## rock salt BiLa
r2SCAN+rVV10 results
real part of the dielectric constant at a wavelength of 633 nm: 10
imaginary part of the dielectric function at 633 nm: 9.6

## Zn₄Ag₃F₁₂ in Im3̄, No. 204
hybrid DFT (HSE06) results
calculated VBM–CBM gap: 0.00 eV

## Ga₃InBNP₄ in Cm, No. 8
hybrid DFT (HSE06) results
mean Ga NN distance: 2.234 Å
mean In NN distance: 2.239 Å

## Zn₂NiSc₃ in C2/m, No. 12, Fe-on-Ni substitution (FeNi), substituted fraction x = 1/4
PET-OMat-S (machine-learned potential) results
substitution energy: 0.74 eV

## AgLaSrGe in F4̄3m, No. 216
DFT (r2SCAN) results
plasma frequency ω_p: 2.28 eV
Fermi-surface rms average of v_F: 5.86 ×10⁵ m/s
ρλ: 59.8 ×10⁻¹⁶ Ω m²

## Mg₂Sc₂Y₃ in Cmmm, No. 65
DFT (r2SCAN) results
yttrium 4d density of states at the Fermi energy per eV per yttrium atom: 0.83
scandium 3d density of states at the Fermi energy per eV per scandium atom: 0.61

## Ba₈As₅H in I4̄, No. 82
diffusion Monte Carlo on cohesion (with LDA's fixed nodes) results
DMC atomization energy per atom: 3.47 eV/atom

## Ag₈Ba₃ in P6̄m2, No. 187
r2SCAN, from the optical spectrum results
free-carrier plasma energy: 3.77 eV

## CrNiCuO₄ in Imma, No. 74
r2SCAN+U results
copper 3d density of states at the Fermi energy per eV per copper atom: 0.16
nickel 3d density of states at the Fermi energy per eV per nickel atom: 0.20
chromium 3d density of states at the Fermi energy per eV per chromium atom: 0.65
oxygen 2p density of states at the Fermi energy per eV per oxygen atom: 0.24

## TaCoKS₃ in P2₁/m, No. 11
DFT (r2SCAN) results
per-atom electron population of the occupied K(3p) states: 6.0
E_F-referenced center of mass of the occupied K 3p partial DOS: -15.07 eV
per-atom electron population of the occupied Co(3d) states: 7.8
E_F-referenced center of mass of the occupied Co 3d partial DOS: -2.51 eV
per-atom electron population of the occupied Ta(5d) states: 3.8
per-atom electron population of the occupied S(3p) states: 4.7

## cubic quadruple perovskite Mn₇SrO₁₂
AM05 results
remark: doubtful: it includes the strain energy of another functional's geometry
formation enthalpy: -1.73 eV/atom

## SnPt3Te8 in C2/m
DFT (PBEsol) results
energy relative to the ordered P3̄m1 structure: 11.54 meV/atom

## SnHfTe₄ in Cmc2₁, No. 36
r2SCAN+rVV10 results
effective hole mass along the crystallographic c axis: 0.21 mₑ
b-axis hole effective mass: 0.63 mₑ
hole mass along the a-axis: 0.90 mₑ

## InY₃S₆ in Pnnm, No. 58
DFT (r2SCAN) results
a-axis lattice thermal conductivity at room temperature (r2SCAN, phonon BTE): 1.03 W/(m K)
lattice thermal conductivity along the b axis at room temperature (BTE, r2SCAN): 1.12 W/(m K)
κ_ph ∥ c (300 K, BTE, r2SCAN): 2.63 W/(m K)
cutoff MFP giving half of the total lattice thermal conductivity at room temperature by the BTE with the r2SCAN meta-GGA: 7.5 nm
mean κ_lat at room temperature with no phonon–isotope scattering (r2SCAN phonon BTE): 1.60 W/(m K)
fractional four-phonon contribution to the inverse lifetime of heat-carrying phonons at room temperature from Boltzmann transport theory at the r2SCAN level: 10.3 %

## scheelite-type NbDyO₄, N-on-O substitution (NO)
r2SCAN with HSE06 band edges results
remark: further charges may be stable; 4f levels left out
ε(−1/0) − E_v: 1.88 eV
E_c − ε(−1/0): 3.58 eV

## Al₂₀Cr₂Ca in Fd3̄m, No. 227
DFT (r2SCAN) results
Ca root mean square displacement (1D RMSD) at 298 K: 0.083 Å
Cr root mean square displacement (1D RMSD) at 298 K: 0.067 Å
Al root mean square displacement (1D RMSD) at 298 K: 0.092 Å

## Hf2SnSe4Te2 in C2/m
r2SCAN-L results
remark: doubtful: it includes the strain energy of another functional's geometry
formation enthalpy: -0.91 eV/atom

## SrSe(100) (Fm3̄m)/CaAgAs(101̄0) (P6̄2m) interface
r2SCAN+rVV10 with HSE06 band edges results
valence band offset E_v(SrSe) − E_v(CaAgAs): -2.57 eV

## NbP(101) (I4₁md) grown on Sc₅Si₃(0001) (P6₃/mcm)
r2SCAN+rVV10 results
d_min (film–substrate): 2.36 Å

## Pbcn V2C(010) on R-3m MgAl2Se4(0001)
r2SCAN+rVV10 results
remark: this method failed a lab check: work of separation
work of separation W_sep: 0.98 J/m2

## orthorhombic Nb₂Bi₂SrO₉
DFT (r2SCAN) results
spontaneous polarization P_s: 54.5 μC cm⁻²
barrier height for polarisation switching, upper bound: 7.6 meV/atom
upper bound to the double-well depth of the polar distortion: 7.6 meV/atom
upper bound on the ideal switching field: 2.5 MV/cm
energy of the nonpolar reference structure relative to the polar phase: 7.6 meV/atom

## BaTiO₃(100) (Amm2) grown on BiOF(001) (P4/nmm)
r2SCAN+rVV10 results
work of separation W_sep: 0.918 J/m2
d_min (film–substrate): 2.07 Å
interfacial dipole: 0.867 eV

## Ge₃Si₁₃ in P1, No. 1
DFT (r2SCAN) results
elastic tensor component C11: 189 GPa
elastic tensor component C12: 47.4 GPa
elastic tensor component C13: 40.6 GPa
elastic tensor component C22: 182 GPa
elastic tensor component C23: 47.3 GPa
elastic tensor component C33: 189 GPa

## ZrY₂P₃ in I4/mmm, No. 139
DFT (PBEsol) results
lowest optical phonon frequency at Γ (imaginary shown as negative): 103.7 cm^-1